compound, space group, system, theory, result
nickel silicide Ni2Si, "Fm-3m, cubic", -, PBEsol+DMFT, Sommerfeld coefficient γ 6.744 mJ/(mol K²)
lithium aluminum boride LiAlB14, "Imma, orthorhombic", -, r2SCAN, constant-volume heat capacity at 50 K 8 J/(mol K); constant-volume heat capacity at 100 K 34 J/(mol K); constant-volume heat capacity at 200 K 112 J/(mol K); constant-volume heat capacity at 298 K 194 J/(mol K); constant-volume heat capacity at 600 K 322 J/(mol K); constant-volume heat capacity at 1000 K 368 J/(mol K)
HfAgGe2, P4/nmm, -, r2SCAN, hull distance 77 meV/atom; energy of cohesion 4.53 eV per atom; density of states at the Fermi level 0.36 per eV per atom; unrenormalised electronic heat capacity coefficient 3.40 mJ/(mol K²); ρ 10.1 g/cm³; heat of formation with spin-orbit effects included -0.281 eV per atom
intermetallic TiVFeRu, "P4mm, tetragonal", -, r2SCAN, hull distance 124 meV/atom; energy of cohesion 5.43 eV per atom; density of states at the Fermi level 0.68 per eV per atom; unrenormalised electronic heat capacity coefficient 6.40 mJ/(mol K²); ρ 7.95 g/cm³
intermetallic MoW2, "Cmme, orthorhombic", -, PBEsol+DMFT, Sommerfeld coefficient γ 3.549 mJ/(mol K²)
intermetallic BaRhGa6, "P4/mmm, tetragonal", -, r2SCAN, hull distance 33 meV/atom; energy of cohesion 3.57 eV per atom; density of states at the Fermi level 0.37 per eV per atom; unrenormalised electronic heat capacity coefficient 6.96 mJ/(mol K²); ρ 6.88 g/cm³
intermetallic La2Mg2Ru, "C2/c, monoclinic", -, r2SCAN, hull distance 64 meV/atom; energy of cohesion 3.69 eV per atom; density of states at the Fermi level 0.89 per eV per atom; unrenormalised electronic heat capacity coefficient 10.45 mJ/(mol K²); ρ 5.34 g/cm³
intermetallic Cr3Pd, "Pm-3n, cubic", -, PBEsol+DMFT, Sommerfeld coefficient γ 20.884 mJ/(mol K²)
intermetallic U2Ru3Be, "R-3m, rhombohedral", -, r2SCAN, hull distance 16 meV/atom; energy of cohesion 5.95 eV per atom; density of states at the Fermi level 0.99 per eV per atom; unrenormalised electronic heat capacity coefficient 13.98 mJ/(mol K²); ρ 13.8 g/cm³; heat of formation with spin-orbit effects included -0.387 eV per atom
vanadium zinc nitride V3ZnN2, "P63/mmc, hexagonal", -, PBEsol+DMFT, Sommerfeld coefficient γ 11.964 mJ/(mol K²)
intermetallic IrCu7Zn3, "Cm, monoclinic", -, r2SCAN, hull distance 108 meV/atom; energy of cohesion 3.53 eV per atom; density of states at the Fermi level 0.33 per eV per atom; unrenormalised electronic heat capacity coefficient 8.6 mJ/(mol K²); ρ 9.85 g/cm³; heat of formation with spin-orbit effects included -0.005 eV per atom
Y2Pd2In, Immm, -, r2SCAN, hull distance 47 meV/atom; energy of cohesion 4.64 eV per atom; density of states at the Fermi level 0.58 per eV per atom; unrenormalised electronic heat capacity coefficient 6.85 mJ/(mol K²); ρ 7.61 g/cm³
LaAgSn, Pnma, -, r2SCAN, hull distance 16 meV/atom; energy of cohesion 4.06 eV per atom; density of states at the Fermi level 0.27 per eV per atom; unrenormalised electronic heat capacity coefficient 1.89 mJ/(mol K²); ρ 7.62 g/cm³; heat of formation with spin-orbit effects included -0.709 eV per atom
La2AuGa12, P4/nbm, -, r2SCAN, hull distance 17 meV/atom; energy of cohesion 3.46 eV per atom; density of states at the Fermi level 0.27 per eV per atom; unrenormalised electronic heat capacity coefficient 9.6 mJ/(mol K²); ρ 7.20 g/cm³; heat of formation with spin-orbit effects included -0.438 eV per atom
iron rhodium nitride Fe6Rh3N, "R-3m, rhombohedral", -, r2SCAN, hull distance 182 meV/atom; energy of cohesion 4.93 eV per atom; density of states at the Fermi level 0.68 per eV per atom; unrenormalised electronic heat capacity coefficient 16.1 mJ/(mol K²); ρ 8.94 g/cm³
hafnium sulfide HfS2, "Fd-3m, cubic", -, r2SCAN, entropy of lattice vibrations at 50 K 10.8 J/(mol K); entropy of lattice vibrations at 100 K 29.4 J/(mol K); entropy of lattice vibrations at 200 K 64.2 J/(mol K); entropy of lattice vibrations at 298 K 90.0 J/(mol K); entropy of lattice vibrations at 600 K 139.5 J/(mol K); entropy of lattice vibrations at 1000 K 177.3 J/(mol K)
(SF3)(BF4), "R3, rhombohedral", -, "a learned potential, harmonic, at constant volume, on a structure that the potential relaxed and DFT didn't", harmonic vibrational heat capacity at T = 298 K using a machine-learning force field (MLFF) 153.9 J/(mol K)
intermetallic SrAg4In2Al, "R-3m, rhombohedral", -, r2SCAN, hull distance 122 meV/atom; energy of cohesion 2.86 eV per atom; density of states at the Fermi level 0.32 per eV per atom; unrenormalised electronic heat capacity coefficient 6.00 mJ/(mol K²); ρ 7.21 g/cm³
intermetallic LiNi5, "P-62m, hexagonal", -, PBEsol+DMFT, Sommerfeld coefficient γ 99.24 mJ/(mol K²)
Co2HfSi2, I4/mmm, -3% biaxial strain in the (100) plane, PBEsol+DMFT, Sommerfeld coefficient γ 8.520 mJ/(mol K²)
Sc2NiSb, Amm2, on the lattice of Sc2NiAs, PBEsol+DMFT, Sommerfeld coefficient γ 5.564 mJ/(mol K²)
intermetallic CuAu5, "Cmmm, orthorhombic", -, r2SCAN, hull distance 9 meV/atom; energy of cohesion 3.52 eV per atom; density of states at the Fermi level 0.28 per eV per atom; unrenormalised electronic heat capacity coefficient 3.96 mJ/(mol K²); ρ 17.46 g/cm³; heat of formation with spin-orbit effects included -0.021 eV per atom
intermetallic TaW2Co12, "I4/m, tetragonal", -, PBEsol+DMFT, Sommerfeld coefficient γ 118.32 mJ/(mol K²)
ZrNbCAs, "P-3m1, trigonal", "ordered, space group P-3m1, 10% unlike pairs", PBEsol+DMFT, Sommerfeld coefficient γ 1.756 mJ/(mol K²)
TaNbWMo, I4/mmm, -, PBEsol+DMFT, Sommerfeld coefficient γ 5.808 mJ/(mol K²)
Sr2MgCu4Sn3, P-4m2, -, r2SCAN, hull distance 56 meV/atom; energy of cohesion 3.40 eV per atom; density of states at the Fermi level 0.42 per eV per atom; unrenormalised electronic heat capacity coefficient 9.8 mJ/(mol K²); ρ 6.16 g/cm³; heat of formation with spin-orbit effects included -0.332 eV per atom
Sr2RuGa, R3m, -0.75% biaxial strain in the (0001) plane, PBEsol+DMFT, Sommerfeld coefficient γ 11.256 mJ/(mol K²)
Mg2Pd3Ag, P-3m1, -, r2SCAN, hull distance 1 meV/atom; energy of cohesion 3.64 eV per atom; density of states at the Fermi level 0.29 per eV per atom; unrenormalised electronic heat capacity coefficient 4.14 mJ/(mol K²); ρ 8.37 g/cm³
Ba2YInSe5, Cmc21, -, r2SCAN+rVV10, constant-volume heat capacity at 50 K 100.8 J/(mol K); constant-volume heat capacity at 100 K 172.8 J/(mol K); constant-volume heat capacity at 200 K 208.8 J/(mol K); constant-volume heat capacity at 298 K 216.9 J/(mol K); constant-volume heat capacity at 600 K 222.3 J/(mol K); constant-volume heat capacity at 1000 K 224.1 J/(mol K)
CsNO2, "P3121, trigonal", -, r2SCAN, constant-volume heat capacity at 50 K 43.6 J/(mol K); constant-volume heat capacity at 100 K 62.8 J/(mol K); constant-volume heat capacity at 200 K 72.4 J/(mol K); constant-volume heat capacity at 298 K 77.2 J/(mol K); constant-volume heat capacity at 600 K 88.4 J/(mol K); constant-volume heat capacity at 1000 K 94.4 J/(mol K)
RuSnPb, Ima2, -, PBEsol+DMFT, Sommerfeld coefficient γ 6.189 mJ/(mol K²)
VOF3, "P21/c, monoclinic", -, r2SCAN+rVV10, entropy of lattice vibrations at 50 K 11.5 J/(mol K); entropy of lattice vibrations at 100 K 34.5 J/(mol K); entropy of lattice vibrations at 200 K 78.0 J/(mol K); entropy of lattice vibrations at 298 K 112.5 J/(mol K); entropy of lattice vibrations at 600 K 186.0 J/(mol K); entropy of lattice vibrations at 1000 K 246.0 J/(mol K)